Calculated properties

| formula | space group | method | result |
|---|---|---|---|
| C₈H₇CuIN₃ | P-1 | r2SCAN + spin-orbit coupling | bandgap (r2SCAN, SOC included) 1.52 eV |
| V₄GaAl | P4/mmm | DFT-r2SCAN | average volume per atom 14.0 Å3/atom |
| PbInS₂Cl | P2₁/m | r2SCAN+rVV10 shifted to the HSE06 gap | computed absorption onset energy minus bandgap 0.78 eV; E_onset (direct absorption, α = 10/μm) 3.58 eV; coefficient of direct absorption for 589 nm light 0.00 per μm; ideal solar cell efficiency for a 0.5 μm thick absorber with direct absorption only 3.9 % |
| AgNiSe2 | P63/mmc | DFT-r2SCAN | interband imaginary permittivity ε″ at 3 eV 8.6; interband imaginary permittivity ε″ at 5 eV 5.7 |
| Al0.125Ga0.875N/In0.25Al0.75N on GaN(0001) | - | HSE06 + spin-orbit coupling | computed band gap of Al₀.₁₂₅Ga₀.₈₇₅N 3.47 eV; computed band gap of In₀.₂₅Al₀.₇₅N 3.57 eV |
| Y₆C₂PSe₃ | C2/m | DFT-r2SCAN | yttrium 4d density of states at the Fermi energy per eV per yttrium atom 0.29; carbon 2p density of states at the Fermi energy per eV per carbon atom 0.047; phosphorus 3p density of states at the Fermi energy per eV per phosphorus atom 0.048; selenium 4p density of states at the Fermi energy per eV per selenium atom 0.038 |
| MgCd₅S₆ | P3m1 | DFT-HSE06 | computed widest gap in the density of states around EF 2.388 eV; computed energy of the lowest unoccupied state relative to the highest occupied state 2.388 eV |
| Be₂InSi₂N₅ | C2 | DFT-r2SCAN | net magnetization 0.00 Bohr magnetons per atom |